DFT results

When V2Ru3Ge2 (R3m) is calculated with PET-OMAD-S (machine-learned potential), the unit-cell volume (hexagonal axes) is 298.9 Å³ and the number of formula units Z is 3.

We ran DFT (LDA) on Ba$_{2}$HfTaO$_{6}$ (P4/mmm, tetragonal) and found that its cell volume V is 136.2 Å³ and its number of atoms in the cell is 10.

When TaNiSi (Pnma) is calculated with DFT-PBEsol, the cell volume V (Z = 4) is 157.7 Å³ and the volume per atom is 13.14 Å³.

When Cs$_{3}$Ag$_{3}$As$_{2}$ (R$\bar{3}$m, rhombohedral) is calculated with DFT-PBEsol, the unit cell volume (hexagonal axes) is 761.9 Å³ and the number of atoms in the cell is 24.

We ran DFT (LDA) on LiAgTa$_{2}$Se$_{6}$ (R3, rhombohedral) and found that its conventional cell volume (hexagonal axes, Z = 3) is 638.2 Å³.

When NaMgGaF$_{6}$ (P$\bar{3}$1c, trigonal) is calculated with DFT-r2SCAN, the cell volume V is 221.0 Å³, the number of atoms in the cell is 18 and the volume per atom is 12.28 Å³.

When Zr$_{2}$AuAg (I4/mmm, tetragonal) is calculated with DFT-PBEsol, the unit cell volume is 150.9 Å³ and the number of atoms in the cell is 8.

We ran rVV10 on molybdenum tribromide (MoBr$_{3}$) (C2/m, monoclinic) and found that its cell volume V is 434.4 Å³, its number of formula units Z is 4 and its volume per atom is 27.15 Å³.

When ordered WRuGe$_{0.5}$Si$_{3.5}$ (P4mm, tetragonal) is calculated with DFT-r2SCAN, the unit cell volume is 160.9 Å³ and the number of atoms in the cell is 12.

We ran r2SCAN+rVV10 on příbramite (copper antimony diselenide) (Pnma, orthorhombic) and found that its cell volume (Z = 4) is 375.8 Å³.

We ran r2SCAN+U+rVV10 on vacancy-ordered double perovskite potassium hexachlorotitanate and found that its volume of the conventional unit cell (Z = 4) is 911.5 Å³.

We ran DFT-PBEsol on AgTeS$_{2}$ (Pmn2$_{1}$, orthorhombic) and found that its conventional cell volume is 184.6 Å³ and its number of atoms in the cell is 8.

When BaCa$_{4}$Cu$_{2}$N$_{4}$ (P4/ncc, tetragonal) is calculated with DFT-HSE06, the conventional cell volume (44 atoms) is 845.2 Å³.

We ran DFT-PBE on InGaPSb (P3m1, trigonal) and found that its volume of the conventional unit cell is 113.1 Å³ and its number of formula units Z is 1.

We ran r2SCAN+rVV10 on Mg2GeSiN4 (Pc) and found that its unit cell volume is 177.6 Å³ and its number of atoms in the cell is 16.

We ran DFT-r2SCAN on CaBr$_{2}$F$_{8}$ (P4/mcc, tetragonal) and found that its unit cell volume is 381.5 Å³ and its number of atoms in the cell is 22.